Simulation summary

YMgGa [P-62m], neutral Ga vacancy, site 1a at 0 0 0, Ga-rich by DFT (r2SCAN) -> unrelaxed formation energy 2.56 eV
α-aluminum oxide hydroxide, neutral H vacancy (V_H), H-rich conditions by DFT (r2SCAN) -> unrelaxed formation energy 3.18 eV, change of net moment 1 μB
caustic soda [P2₁/m], neutral O vacancy (V_O), O-rich conditions by r2SCAN+rVV10 (remark: Another defect let the crystal relax to a form that is 4 meV per atom lower, so the crystal is unstable at 0 K, and these numbers are for the undistorted form) -> unrelaxed formation energy 5.00 eV, change of net moment 0.0 μB
Ti₃PbO₇ [P2₁/m], neutral Ti vacancy (V_Ti), 2e (0.69, 0.25, 0.57), Ti-rich environment by DFT (r2SCAN) -> unrelaxed formation energy 16.90 eV, change of net moment 2 μB
BeGeP₂ [I4̄2d], neutral Be vacancy (V_Be), Be-rich conditions by DFT (r2SCAN) -> unrelaxed formation energy 3.81 eV, change of net moment 0.0 μB
Y4TiSi2O9F6 [Cmcm], neutral O vacancy, site 16h at 0.09 0.13 0.56, O-rich by DFT (r2SCAN) -> unrelaxed formation energy 6.58 eV, change of net moment 0.0 μB
pentavanadium octasulfide [C2/m], neutral vanadium vacancy (Vac_V), under V-rich growth conditions, 2a site at x = 0, y = 0, z = 0 by DFT (r2SCAN) -> unrelaxed formation energy 3.99 eV
Sn₂IrCa [Cmcm], neutral Sn vacancy (V_Sn), Sn-rich conditions by DFT (r2SCAN) -> unrelaxed formation energy 2.24 eV, change of net moment 0.0 μB
Ti₆Ba₂O₁₃ [C2/m], neutral Ba vacancy (V_Ba), Ba-rich conditions by r2SCAN+U -> unrelaxed formation energy 5.79 eV, change of net moment 0.0 μB
BST 50/50 [P4/mmm], neutral Ti vacancy (V_Ti), Ti-rich conditions by DFT (r2SCAN) -> unrelaxed formation energy 17.53 eV, change of net moment 2 μB
Rh₂Ta [Pnma], neutral Rh vacancy (V_Rh), 4c site (0.06, 0.25, 0.78), under Rh-rich conditions by DFT (r2SCAN) -> unrelaxed formation energy 2.46 eV, change of net moment 0.0 μB
Zr₂S [Pnnm], neutral S vacancy (V_S), 4g site at (0.18, 0.85, 0), under S-rich conditions by DFT (r2SCAN) -> unrelaxed formation energy 4.93 eV, change of net moment 0.0 μB
LiBiF4 [I41/a], neutral F vacancy, F-rich by DFT (r2SCAN) -> unrelaxed formation energy 5.59 eV, change of net moment 1 μB
dolomite-type MgSnB₂O₆, neutral Sn vacancy (V_Sn), Sn-rich conditions by DFT (r2SCAN) -> unrelaxed formation energy 13.02 eV
ZnBa₂As₂ [Ibam], neutral As vacancy (V_As), As-rich conditions by r2SCAN+rVV10 -> unrelaxed formation energy 3.56 eV
NbKS₄ [C2/c], neutral K vacancy (V_K), K-rich conditions by r2SCAN+rVV10 -> unrelaxed formation energy 4.03 eV, change of net moment 0.8 μB
WRu3 [P-6m2], neutral W vacancy, W-rich by DFT (r2SCAN) -> unrelaxed formation energy 2.51 eV, change of net moment 0.0 μB
Y3ScCu4 [P4/mmm], neutral Sc vacancy, Sc-rich by DFT (r2SCAN) -> unrelaxed formation energy 2.91 eV
Cu4TiS4 [I-42m], neutral S vacancy, S-rich by DFT (r2SCAN) -> unrelaxed formation energy 4.65 eV, change of net moment 0.0 μB
Pt₄SrP₆ [C2/c], neutral Sr vacancy (V_Sr), Sr-rich conditions by DFT (r2SCAN) -> unrelaxed formation energy 4.05 eV, change of net moment 0.0 μB
Ga₂SrAs₂ [P2/m], neutral Sr vacancy (V_Sr), 1g site at (0.5, 0, 0.5), under Sr-rich conditions by DFT (r2SCAN) -> unrelaxed formation energy 3.19 eV, change of net moment 0.0 μB
CaGe₂O₅ [P1̄], neutral O vacancy (V_O), 2i site at (0.26, 0.36, 0.58), O-rich conditions by DFT (r2SCAN) -> unrelaxed formation energy 4.69 eV, change of net moment 0.0 μB
η-Fe₃Nb₃N, neutral Nb vacancy (V_Nb), Nb-rich conditions by DFT (r2SCAN) -> unrelaxed formation energy 3.59 eV, change of net moment -3.7 μB
famatinite-type Cu₃AsSe₄, neutral Se vacancy (V_Se), Se-rich conditions by DFT (r2SCAN) -> unrelaxed formation energy 2.01 eV, change of net moment 0.0 μB
β-barium tetraborate, neutral Ba vacancy (V_Ba), Ba-rich conditions by DFT (r2SCAN) -> unrelaxed formation energy 11.57 eV, change of net moment 2 μB
NbRh [P4/mmm], neutral Rh vacancy, Rh-rich by DFT (r2SCAN) -> unrelaxed formation energy 3.25 eV, change of net moment 0.0 μB
HgCdS2 [Pna21], neutral S vacancy, site 4a at 0.08 0.62 0.63, S-rich by r2SCAN+rVV10 -> unrelaxed formation energy 2.86 eV, change of net moment 0.0 μB
zincblende gallium(III) antimonide [F4̄3m], neutral Sb vacancy (V_Sb), Sb-rich conditions by r2SCAN+rVV10 (remark: ends as Ga on Sb's site beside a vacancy of Ga) -> unrelaxed formation energy 3.73 eV
AlGaO₃ [R32], neutral O vacancy (V_O), 9e (0.71, 0, 0.5), O-rich environment by DFT (r2SCAN) -> unrelaxed formation energy 6.23 eV, change of net moment 0.0 μB
InPS₄ [I4̄], neutral S vacancy (V_S), S-rich conditions by DFT (r2SCAN) -> unrelaxed formation energy 2.12 eV, change of net moment 0.0 μB
μ-Co₇Nb₆, neutral Nb vacancy (V_Nb), 6c site (0, 0, 0.45), under Nb-rich conditions by DFT (r2SCAN) -> unrelaxed formation energy 3.03 eV, change of net moment 0.0 μB
η-diiron carbide, neutral Fe vacancy (V_Fe), Fe-rich conditions by DFT (r2SCAN) -> unrelaxed formation energy 1.84 eV, change of net moment -2.2 μB